DFT results

tetragonal Sn2Co4CuMn (space group P4/mmm) by DFT (LDA) => density of states within about 0.4 eV of the Fermi level 1.059 states/eV per atom, spin polarisation near the Fermi level -9.26 %, largest spin moment on one atom 2.824 μB
monoclinic TaPbKSe4 (space group P2_1/m) by r2SCAN+rVV10 => formation energy -0.95 eV per atom